DFT results

* monoclinic VCaTlS4 (P2_1/m): r2SCAN+rVV10 E above hull 37 meV atom⁻¹, crystal binding energy relative to isolated atoms 4.37 eV atom⁻¹, ρ 4.05 g cm⁻³, formation enthalpy with spin-orbit coupling -1.230 eV atom⁻¹